Mo8P5 (Pm) | r2SCAN meta-GGA | magnetic moment 0.00 μB per formula unit
Zr6RuSb2 (P-62m) | r2SCAN meta-GGA | magnetic moment 0.00 μB per formula unit
CaBi2 (Cmcm) | r²SCAN+rVV10 | magnetic moment 0.00 μB per formula unit
Li3Co3AgO6 (P1) | r2SCAN meta-GGA (remark: another spin order may be lower) | magnetic moment 1.00 μB per formula unit
Ba6ZnSnON (P2) | r2SCAN meta-GGA | magnetic moment 0.00 μB per formula unit
NiV(PO4)2 (P21/m) | r²SCAN+U | magnetic moment 0.00 μB per formula unit
La3Ti4O12 (Pnma) | r2SCAN meta-GGA (remark: the magnetic order is undecided) | magnetic moment 0.97 μB per formula unit
cubic Mg2Ge | r2SCAN meta-GGA | magnetic moment 0.00 μB per formula unit
MgTi4N5 (Immm) | r2SCAN meta-GGA | magnetic moment 0.00 μB per formula unit
Cr2SbS2 (P21/m) | r2SCAN meta-GGA | magnetic moment 0.00 μB per formula unit
Cs2AgSbCl6 (P4/mmm) | r²SCAN+rVV10 | magnetic moment 0.00 μB per formula unit
GeAs4Se4 (P-3m1) | r²SCAN+rVV10 | magnetic moment 0.00 μB per formula unit